DFT results

FeTi3S6 (P-31c, no. 163) was studied in HSE, where its CBM effective mass equals 1.10 m₀.
Within r²SCAN+rVV10, Na3Er2SbTe6 (C2/m, no. 12) is found to have a zz component of the Sb electric-field-gradient tensor in its principal axis system of -3.26 ×10²¹ V/m², an asymmetry parameter η of the Sb EFG tensor of 0.02, a Sb quadrupolar coupling magnitude of 42.8 MHz and a maximum antimony nuclear quadrupole resonance (NQR) frequency of 12.8 MHz.
Hf2Cu3 (I4/mmm, no. 139) was studied in r²SCAN, where its average Bader volume per Hf atom equals 14.8 Å^3 and its average Bader volume per Cu atom equals 16.1 Å^3.
sodium zirconium arsenate (R-3c, no. 167) was studied in r²SCAN (remark: without LO-TO splitting), where its highest Γ-point phonon frequency equals 1011 1/cm.
Within r²SCAN+rVV10, K2Ni(NO3)4 (Cc, no. 9) is found to have a density ρ of 2.52 g cm⁻³, an energy above the lowest-energy combination of other phases of -4 meV/atom and a cohesive energy of 4.02 eV atom⁻¹.
Mg8IrPd2 (Immm, no. 71) was studied in r²SCAN, where its bare Drude plasma energy equals 5.20 eV, its minimum unscreened plasma energy over polarizations equals 4.09 eV, its position of the lowest plasmon resonance equals 11.99 eV, its plasmonic quality factor −ε_1/ε_2 at 633 nm equals 0.76, its solar absorptivity of the opaque material equals 31 % and its T_lum (film thickness 10 nm) equals 32 %.
Ni6InSn (P4/mmm) was studied in GGA-PBEsol, where its density of electronic states g(E) within roughly 0.4 eV on either side of the Fermi level equals 1.087 states/eV per atom, its near-E_F spin polarization equals -15.06 % and its max. atomic spin moment m_s equals 0.156 μ_B.
Cu2ZrGa (Fm-3m, no. 225) was studied in r²SCAN, where its occupation n_4p per Ga atom equals 2.8 and its band center ε_4p − E_F of occupied Ga states equals -3.62 eV.
N-type carriers in Yb2CdSb2 (Cmc21, no. 36) was studied in r²SCAN with spin–orbit coupling (remark: The undoped crystal's own electrons and holes change the coefficient by 10 μV/K or more up to 10²⁰ per cm³ at 300 K, up to 10²¹ at 600 K and up to 10²¹ at 900 K, and the second set's often at heavier doping and lower temperature too. Those values hang on the overlap, and on giving electrons and holes the same relaxation time. r2SCAN can close a real gap. HSE06 gives these bands no gap), where its Seebeck coefficient (1e+18 cm⁻³ doping, 300 K) equals -66 μV/K, its Seebeck coefficient (1e+19 cm⁻³ doping, 300 K) equals -66 μV/K, its Seebeck coefficient (1e+20 cm⁻³ doping, 300 K) equals -64 μV/K and its Seebeck coefficient (1e+21 cm⁻³ doping, 300 K) equals -38 μV/K.
the (02-21) L11 PdPt surface (R-3m, no. 166) was studied in r²SCAN, where its work function Φ equals 5.32 eV.
Diffusion of the N_{O}-Va_{O} complex in wurtzite beryllium oxide (1+ charge state) was studied in r²SCAN (remark: this method missed its lab check), where its diffusion barrier in the (0 0 1) plane equals 2.52 eV.
tricopper silicide (Pmmn, no. 59) was studied in r²SCAN, where its density ρ equals 7.80 g cm⁻³, its energy above the lowest-energy combination of other phases equals 12 meV/atom, its cohesive energy equals 4.15 eV atom⁻¹ and its DOS(E_F) equals 0.24 per eV per atom.
Within r²SCAN, Cu2ZnGeTeS3 (Cm, no. 8) is found to have a shortest Ge–S bond length of 2.27 Å, a shortest Cu–S bond length of 2.29 Å, a shortest Zn–S bond length of 2.35 Å and a shortest Cu–Te bond length of 2.56 Å.
Within r²SCAN, Ba3Pt4In2 (C2/m, no. 12) is found to have a Bader partial charge averaged over Ba sites of 1.27 e, a Bader partial charge averaged over Pt sites of -1.18 e and a Bader partial charge averaged over In sites of 0.45 e.
Within r²SCAN-L, BaZn2As2 (P-3m1, no. 164) is found to have a strong-absorption edge at α = 10 × 10⁴ cm⁻¹ of 1.618 eV, a reflectivity R(λ = 589 nm) of 41.14 %, a RI at 589 nm of 3.986, an imaginary part of the refractive index at 589 nm of 1.494, a RI at 193 nm of 1.050 and an imaginary part of the refractive index at 193 nm of 2.205.
Within MGGAC, Cs4OBrI (I4mm, no. 107) is found to have a CBM effective mass of 0.45 m₀.
VW4Mo2 (P-1) was studied in r²SCAN, where its interband contribution to ε_2 at 0.5 eV equals 29, its interband contribution to ε_2 at 0.75 eV equals 26, its interband contribution to ε_2 at 1 eV equals 36, its interband contribution to ε_2 at 1.25 eV equals 34, its interband contribution to ε_2 at 1.5 eV equals 31 and its interband contribution to ε_2 at 2 eV equals 26.
Ba2AgAu4Ga3 (P-4m2, no. 115) was studied in r²SCAN, where its color coordinate L* equals 84, its redness (a*) equals -3, its CIE 1976 b* coordinate equals 1 and its CIELAB chroma C* equals 3.
potassium aurate (Pmmm, no. 47) was studied in r²SCAN+rVV10, where its density ρ equals 7.23 g cm⁻³, its energy above the lowest-energy combination of other phases equals -124 meV/atom and its cohesive energy equals 3.55 eV atom⁻¹. Experiment gives KAuO2 (Pmmm) a density of 7.06 g/cm³ (X-ray powder diffraction).
Se substituting for Te (site 3 of 5) in Ge7S2Te5 (Cm) (1 in 15) was studied in r²SCAN, where its substitution energy equals -0.26 eV.
Within r²SCAN, Ni5PdS8 (F-43m, no. 216) is found to have an occupation n_3d per Ni atom of 8.5, a band center ε_3d − E_F of occupied Ni states of -2.88 eV, an occupation n_4d per Pd atom of 8.9, a band center ε_4d − E_F of occupied Pd states of -3.49 eV, an occupation n_3p per S atom of 4.5 and a band center ε_3p − E_F of occupied S states of -4.49 eV.
Al2SnSe (I-42d, no. 122) was studied in r²SCAN, without spin-orbit coupling, over all directions, where its CBM effective mass equals 0.37 m₀.
Na4TlIn3O8 (R-3m, no. 166) was studied in r²SCAN, where its specific heat capacity at constant volume c_V (T = 298 K) equals 0.437 J/(g K).
Within r²SCAN, Nb36CuGa17C18 (P-6m2, no. 187) is found to have an E_form of -0.59 eV atom⁻¹.
Bi2CoPd3O8 (P-1) was studied in r²SCAN+U, where its electronic density of states N(E_F) with SO coupling equals 0.21 per eV per atom.
BiAsTeSe2 (R3m, no. 160) was studied in r²SCAN+rVV10 and r²SCAN, where its Frohlich constant for electrons equals 0.317, its polaron binding energy E_pol (electron) equals 5.8 meV, its electron polaron mass equals 0.12 m₀, its hole Fröhlich coupling constant equals 0.455, its polaron binding energy E_p (holes) equals 8.5 meV and its h⁺ polaron eff. mass equals 0.28 m₀.
Within GGA-PBEsol, In2Al3As3P2 (R3m) (+1% biaxial strain in the (0001) plane) is found to have a minimum optical phonon frequency ω_min at the Γ point (imaginary modes negative) of 40.95 1/cm.
Within r²SCAN+D4, In2BP3O12 (P63/m, no. 176) is found to have an E_form of -2.35 eV atom⁻¹.
Selenium on the cadmium site (SeCd) in ordered CdTe0.875Se0.125 (F-43m, no. 216) (site 16e at 0.13 0.13 0.13) was studied in r²SCAN+rVV10 with HSE06 band edges (remark: further charges may be stable), where its ZPL position for electron capture by a center of charge +1 equals 1.10 eV, its Franck–Condon shift for electron capture at charge +1 equals 0.46 eV, its mean phonon energy ħω for electron capture at q = +1 equals 16 meV, its lower bound on the Huang–Rhys factor S for electron capture in charge state +1 equals 29.2, its classical NMP barrier (e⁻ capture, initial charge state +1) equals 0.22 eV and its vertical emission energy for radiative electron capture by the +1 state equals 0.63 eV.
Ni2In-type rubidium sulfide was studied in HSE, where its theoretical smallest direct band-gap energy E_g,dir equals 3.12 eV and its theoretical E_g (with SOC) equals 3.12 eV.
Within vdW-DF-cx, silver indium telluride (I-42d, no. 122) is found to have a unit cell dimension a of 6.457 Å and a c of 12.807 Å. Measurements on it find a = 6.4 Å (chalcopyrite, X-ray diffraction).
Within r²SCAN, KFeIrP2 (I-4m2, no. 119) is found to have a zz component of the K electric-field-gradient tensor in its principal axis system of -1.27 ×10²¹ V/m², an asymmetry parameter η of the K EFG tensor of 0.05, a K quadrupolar coupling magnitude of 1.85 MHz and a maximum potassium nuclear quadrupole resonance (NQR) frequency of 0.925 MHz.